## CaTa$_2$O$_{21}$P$_6$ [#12], interstitial hydrogen
r²SCAN with HSE06 band edges results
remark: further charges may be stable
no-phonon line energy for hole trapping by the defect in charge state 0: 3.82 eV
reorganisation energy λ for hole capture by a centre of charge 0: 0.87 eV
mean phonon energy E$_{ph}$ for capture of a hole by the 0 charge state: 125 meV
lower-bound Huang-Rhys factor for capture of a hole by the defect with charge 0: 6.9
classical nonradiative hole-trapping barrier (defect charge 0 before capture): 2.50 eV
free-to-bound emission peak (radiative hole capture, initial q = 0): 2.95 eV

## Fm$\bar{3}$m Al(111) on F$\bar{4}$3m CuI(111)A, coincidence cell 3
r²SCAN+rVV10 results
remark: this method failed a lab check: work of separation
ideal work of separation (W$_{sep}$): 0.924 J/m²

## Bi$_2$Ag$_2$S$_3$Cl$_2$ [#2]
DFT-r2SCAN results
energy above the convex hull: 0.0 meV per atom
cohesive energy E$_c$: 3.00 eV atom⁻¹
density: 6.06 g/cm³
energy of formation including the spin-orbit interaction: -0.511 eV atom⁻¹

## KGeTe$_3$ [#2]
r²SCAN+rVV10 results
C$_{44}$: 6.1 GPa
C$_{55}$: 11.5 GPa
C$_{66}$: 8.2 GPa
C$_{14}$: -0.9 GPa
C$_{15}$: -2.6 GPa
C$_{16}$: 5.5 GPa

## lithium metaantimonate (LiSbO$_3$) [#148]
DFT-r2SCAN results
computed band gap: 3.80 eV

## Ir3Ta on amorphous HfO2
r²SCAN with HSE06 band edges results
remark: a learned potential made the glass; doubtful
hole barrier height: 3.48 eV

## Ta$_{0.31}$Ti$_{0.31}$Si$_{0.17}$Te$_{0.21}$O$_{2.155}$ glass
r²SCAN+rVV10 results
remark: a learned potential made the glass
Cahill–Pohl κ$_{min}$ at 300 K: 0.79 W m-1 K-1
high-temperature k$_{min}$ from the Cahill model: 0.85 W m-1 K-1
longitudinal acoustic velocity: 4.22 km s⁻¹
shear sound velocity: 2.34 km s⁻¹

## Y2AuCuSi2 [P-6m2], (11-20) surface, 4.2 Å film
HSE12 results
remark: doubtful: this k-mesh is coarse for a metal
surface electron affinity χ: 3.36 eV

## InCdAsS [#160]
G0W0 with spin-orbit coupling results
computed band gap: 0.91 eV

## Rb2Cu2VTe4 [C222]
r²SCAN+rVV10 results
net magnetization: 0.043 T
spin polarization at the Fermi level: 100 %

## In$_3$Sr [#63]
DFT-r2SCAN results
C$_{abs}$/V of a small sphere in water (400–700 nm): 11 μm²/μm³
C$_{abs}$/V of a small sphere in water (700–1350 nm): 4.2 μm²/μm³

## dicalcium manganate (Ca$_2$MnO$_4$) [#142]
DFT-r2SCAN results
shear elastic modulus: 85 GPa
Young's modulus: 217 GPa

## MnKBr$_3$ [#62]
r²SCAN+U+rVV10 results
rms vibrational amplitude of potassium along a single axis at T = 0 K: 0.068 Å
rms vibrational amplitude of manganese along a single axis at T = 0 K: 0.053 Å
rms vibrational amplitude of bromine along a single axis at T = 0 K: 0.051 Å

## CdAg$_2$GeTe$_2$Se$_2$ [#5], antimony on the germanium site, under the most favorable growth conditions for the defect
r²SCAN+rVV10 with HSE06 band edges results
energy of formation for net charge +1 with the electron chemical potential at the VBM: 0.64 eV
energy of formation for net charge 0 with the electron chemical potential at the VBM: 1.13 eV
energy of formation for net charge -1 with the electron chemical potential at the VBM: 1.97 eV

## CeK$_2$CsI$_6$ [#146]
r²SCAN+U results
Ce–I nearest-neighbor distance: 3.17 Å
K–I nearest-neighbor distance: 3.46 Å
Cs–I nearest-neighbor distance: 3.76 Å

## ZnCuMg$_6$ [#139], (1 0 0) slab, 11.0 Å slab
EV93 results
remark: doubtful
DOS within ~0.2 eV of E$_F$: 0.431 states/eV per atom

## Cu$_3$Y [#59]
DFT-r2SCAN results
worst-axis resistivity scaling figure of merit ρ$_0$ × λ: 19.4 ×10⁻¹⁶ Ω m²

## BaAtCl [Pnma]
r²SCAN+rVV10 results
main component V$_{zz}$ of the EFG tensor at Ba: 1.85 ×10²¹ V/m²
asymmetry parameter η of the Ba EFG tensor: 0.14
Ba quadrupolar coupling constant C$_Q$ (absolute value): 10.5 MHz
highest Ba NQR frequency: 5.29 MHz
main component V$_{zz}$ of the EFG tensor at At: -15.5 ×10²¹ V/m²
asymmetry parameter η of the At EFG tensor: 0.03

## ThBaBr$_6$ [#51], bromine self-interstitial, under the most favorable growth conditions for the defect
r²SCAN+rVV10 with HSE06 band edges results
formation energy for E$_F$ in the middle of the band gap: 1.93 eV

## PaPt3 [P63/mmc]
DFT-r2SCAN results
unscreened plasma frequency: 3.35 eV
root mean square (RMS) electron velocity on the Fermi surface: 4.22 ×10⁵ m/s
ρ·λ: 19.6 ×10⁻¹⁶ Ω m²
lowest free-carrier plasma energy: 2.76 eV
maximum plasma frequency: 3.61 eV
electrical resistivity times electron mean free path (ρ·λ) for transport along the best axis: 16.7 ×10⁻¹⁶ Ω m²

## monolayer PbI2 on Td-WTe2
r²SCAN+rVV10 results
unrelaxed work of separation W$_{sep}$: 0.196 J/m²
interfacial spacing: 3.57 Å
WF of the contact: 4.59 eV
ΔE$_{vac}$ on adding the sheet: -0.0289 eV

## PuInCdBr$_6$ [#163]
r²SCAN+U results
magnetic moment at the Pu site: 4.82 Bohr magnetons

## Al$_2$Ni$_3$La$_3$ [#62]
DFT-r2SCAN results
main component V$_{zz}$ of the EFG tensor at Al: -2.40 ×10²¹ V/m²
asymmetry parameter η of the Al EFG tensor: 0.53
Al quadrupolar coupling constant C$_Q$ (absolute value): 8.51 MHz
highest Al NQR frequency: 2.43 MHz

## PbCa$_2$Br$_6$ [#12]
r²SCAN+rVV10 results
electron band mass: 0.96 m0